Simulation summary

| Formula | Symmetry | Functional | Result |
|---|---|---|---|
| ZnAgLaSr | P4mm, no. 99 | r2SCAN meta-GGA | mean Bader charge (Sr) 1.26 e; mean Bader charge (La) 1.23 e; mean Bader charge (Ag) -1.29 e; mean Bader charge (Zn) -1.21 e |
| Pt5Sc | Cmmm, no. 65 | r2SCAN meta-GGA | mean Bader charge (Sc) 1.72 e; mean Bader charge (Pt) -0.34 e |
| ReHgO4 | P2_1/c, no. 14 | r²SCAN+rVV10 | mean Bader charge (Hg) 0.75 e; mean Bader charge (Re) 2.94 e; mean Bader charge (O) -0.92 e |
| Zn4Mg4Ba | P4_2/nmc, no. 137 | r2SCAN meta-GGA | mean Bader charge (Ba) 1.23 e; mean Bader charge (Mg) 1.38 e; mean Bader charge (Zn) -1.69 e |
| rucklidgeite (Bi2PbTe4) | R-3m, no. 166 | r²SCAN+rVV10 | mean Bader charge (Pb) 0.73 e; mean Bader charge (Bi) 0.77 e; mean Bader charge (Te) -0.57 e |
| IrY4Te2Se | P2/m, no. 10 | r²SCAN+rVV10 | mean Bader charge (Y) 1.73 e; mean Bader charge (Ir) -2.57 e; mean Bader charge (Te) -1.40 e; mean Bader charge (Se) -1.53 e |
| Hf2MgC | R-3m, no. 166 | r2SCAN meta-GGA | mean Bader charge (Mg) 1.04 e; mean Bader charge (Hf) 0.64 e; mean Bader charge (C) -2.32 e |
| IrRb2Cl4F2 | C2/m, no. 12 | r²SCAN+rVV10 | mean Bader charge (Rb) 0.88 e; mean Bader charge (Ir) 1.57 e; mean Bader charge (Cl) -0.51 e; mean Bader charge (F) -0.64 e |